The neutral cobalt vacancy (V_Co) in TiFeCoGa (F-43m, #216) (periodic cell with 32 atoms) was studied in DFT-r2SCAN, where its density of states within about 0.4 eV of the Fermi energy equals 0.398 states/eV per atom.
Within DFT (LDA), MnCr3Pt12 (Im-3m, #229) is found to have a density of states within about 0.4 eV of the Fermi energy of 1.050 states/eV per atom, a spin polarisation of the electronic states near the Fermi level of 57.24 %, a polycrystalline shear modulus in the Voigt-Reuss-Hill approximation of 113.2 GPa, a polycrystalline Young's modulus (Hill) of 299.6 GPa, a highest phonon frequency at q = 0 for the cell used in the calculation of 214.8 1/cm and a maximum site-projected spin moment of 3.626 μB.
The neutral scandium vacancy (V_Sc) in Y2ScAu2 (P4/mbm, #127) (periodic cell with 30 atoms) was studied in HSEsol, where its density of states within about 0.4 eV of the Fermi energy equals 0.823 states/eV per atom.
Within r2SCAN+D3(BJ)-ATM, the neutral carbon vacancy (V_C) (5-fold site) in Ti4Zr2C5 (R-3m, #166) (periodic cell with 33 atoms) is found to have a density of states within about 0.4 eV of the Fermi energy of 0.552 states/eV per atom.
Within DFT-HSE06, a neutral As vacancy (site 2 of 2) in Sn4As3S (Cmmm) (32-atom cell) is found to have a density of states within about 0.4 eV of the Fermi energy of 0.329 states/eV per atom.
Within r2SCAN+rVV10, manganese-site iron (Fe_Mn) in TiMoMn4 (F-43m, #216) (1 out of 16) is found to have a density of states within about 0.4 eV of the Fermi energy of 1.330 states/eV per atom.
Within TM, D03 Cu3Al is found to have a density of states within about 0.4 eV of the Fermi energy of 0.269 states/eV per atom.
4Hb-tantalum disulfide (P6_3/mmc, #194) (+1% biaxial strain parallel to (0001), zero out-of-plane strain) was studied in optB88-vdW, where its density of states within about 0.4 eV of the Fermi energy equals 0.568 states/eV per atom, its elastic strain energy equals 2.849 meV/atom and its average in-plane stress (tensile positive) equals 2.256 GPa.
The neutral aluminum vacancy (V_Al) (site 1 of 3) in Hf2CoAl8 (P4/mmm, #123) (periodic cell with 33 atoms) was studied in DFT-PBEsol, where its density of states within about 0.4 eV of the Fermi energy equals 0.356 states/eV per atom.
Li substituting for Zn in Cu3Zn (I4/mmm) (1 in 9) was studied in DFT-HSE06, where its density of states within about 0.4 eV of the Fermi energy equals 0.228 states/eV per atom.
Within DFT-HSE06, neutral nickel on the aluminum site (Ni_Al) (next to 11 Al and 1 Ni) in NiAl8 (I4/mmm, #139) (periodic cell with 27 atoms) is found to have a density of states within about 0.4 eV of the Fermi energy of 0.356 states/eV per atom.
Within DFT-r2SCAN, PtRh3Al4 (Im-3m, #229) is found to have a density of states within about 0.4 eV of the Fermi energy of 0.445 states/eV per atom.